Simulation summary

Calculations on Ti$_{6}$AgIn$_{5}$ (Cmmm) with r²SCAN yield a n(In 5p) per atom summed over filled states of 2.5 and a DOS-weighted average of E − E$_{F}$ over occupied In 5p states of -3.23 eV.
With r²SCAN, we obtain for TaCrAlC (P63mc) a n(C 2p) per atom summed over filled states of 3.3 and a DOS-weighted average of E − E$_{F}$ over occupied C 2p states of -4.78 eV.
Calculations on C$_{8}$H$_{10}$Mn$_{3}$N$_{8}$O$_{10}$ (P2$_{1}$/c) with r2SCAN+rVV10 yield a n(Mn 3d) per atom summed over filled states of 5.2, a centroid of the occupied Mn 3d PDOS (E$_{VBM}$ = 0) of -2.44 eV, a n(C 2p) per atom summed over filled states of 1.9, a centroid of the occupied C 2p PDOS (E$_{VBM}$ = 0) of -7.17 eV, a n(O 2p) per atom summed over filled states of 4.8 and a centroid of the occupied O 2p PDOS (E$_{VBM}$ = 0) of -5.81 eV.
Calculations on Cu$_{5}$RuBr$_{12}$ (C2/m) with r2SCAN+U+rVV10 yield a n(Cu 3d) per atom summed over filled states of 9.6, a centroid of the occupied Cu 3d PDOS (E$_{VBM}$ = 0) of -3.45 eV, a n(Ru 4d) per atom summed over filled states of 6.8, a centroid of the occupied Ru 4d PDOS (E$_{VBM}$ = 0) of -2.27 eV, a n(Br 4p) per atom summed over filled states of 5.4 and a centroid of the occupied Br 4p PDOS (E$_{VBM}$ = 0) of -3.01 eV.
With r²SCAN, we obtain for LiAcPt2Ge2 (P-3m1) a n(Ac 6d) per atom summed over filled states of 2.1, a DOS-weighted average of E − E$_{F}$ over occupied Ac 6d states of -2.89 eV, a n(Ac 5f) per atom summed over filled states of 0.4, a DOS-weighted average of E − E$_{F}$ over occupied Ac 5f states of -3.08 eV, a n(Pt 5d) per atom summed over filled states of 9.0 and a DOS-weighted average of E − E$_{F}$ over occupied Pt 5d states of -3.63 eV.
With r2SCAN+U, we obtain for BiMn$_{3}$O$_{8}$ (P4$_{3}$32) a n(Bi 6s) per atom summed over filled states of 1.6, a centroid of the occupied Bi 6s PDOS (E$_{VBM}$ = 0) of -8.41 eV, a n(Bi 6p) per atom summed over filled states of 1.1, a centroid of the occupied Bi 6p PDOS (E$_{VBM}$ = 0) of -3.93 eV, a n(Mn 3d) per atom summed over filled states of 4.8 and a centroid of the occupied Mn 3d PDOS (E$_{VBM}$ = 0) of -3.83 eV.
Calculations on CuGeAs$_{2}$ (I$\bar{4}$2d) with r²SCAN yield a n(Cu 3d) per atom summed over filled states of 9.6, a DOS-weighted average of E − E$_{F}$ over occupied Cu 3d states of -3.01 eV, a n(Ge 4s) per atom summed over filled states of 1.4, a DOS-weighted average of E − E$_{F}$ over occupied Ge 4s states of -9.21 eV, a n(Ge 4p) per atom summed over filled states of 2.4 and a n(As 4s) per atom summed over filled states of 1.7.
Calculations on Y5Al2Sb2 (Cmce) with r2SCAN+rVV10 yield a n(Sb 5p) per atom summed over filled states of 3.9 and a DOS-weighted average of E − E$_{F}$ over occupied Sb 5p states of -2.84 eV.
With r2SCAN+U, we obtain for Na3CoIn3O8 (R-3m) a n(Co 3d) per atom summed over filled states of 6.9, a centroid of the occupied Co 3d PDOS (E$_{VBM}$ = 0) of -3.22 eV, a n(In 5s) per atom summed over filled states of 0.6, a centroid of the occupied In 5s PDOS (E$_{VBM}$ = 0) of -4.46 eV, a n(In 5p) per atom summed over filled states of 0.7 and a centroid of the occupied In 5p PDOS (E$_{VBM}$ = 0) of -2.93 eV.
With r²SCAN, we obtain for La$_{3}$IrPt$_{2}$Zn$_{3}$ (P$\bar{6}$2m) a n(La 5d) per atom summed over filled states of 2.4, a DOS-weighted average of E − E$_{F}$ over occupied La 5d states of -2.78 eV, a n(La 4f) per atom summed over filled states of 0.2, a DOS-weighted average of E − E$_{F}$ over occupied La 4f states of -2.31 eV, a n(Ir 5d) per atom summed over filled states of 8.4 and a DOS-weighted average of E − E$_{F}$ over occupied Ir 5d states of -2.36 eV.
With r²SCAN, we obtain for La3PdAu2Hg2In (Amm2) a n(Au 5d) per atom summed over filled states of 9.5, a DOS-weighted average of E − E$_{F}$ over occupied Au 5d states of -5.05 eV, a n(Hg 5d) per atom summed over filled states of 9.9, a DOS-weighted average of E − E$_{F}$ over occupied Hg 5d states of -7.59 eV, a n(In 5s) per atom summed over filled states of 1.3 and a DOS-weighted average of E − E$_{F}$ over occupied In 5s states of -5.55 eV.
Calculations on Mn$_{3}$Pd$_{20}$P$_{6}$ (Fm$\bar{3}$m) with r²SCAN yield a n(Mn 3d) per atom summed over filled states of 5.3, a DOS-weighted average of E − E$_{F}$ over occupied Mn 3d states of -3.69 eV, a n(Pd 4d) per atom summed over filled states of 9.2, a DOS-weighted average of E − E$_{F}$ over occupied Pd 4d states of -3.42 eV, a n(P 3p) per atom summed over filled states of 3.5 and a DOS-weighted average of E − E$_{F}$ over occupied P 3p states of -5.73 eV.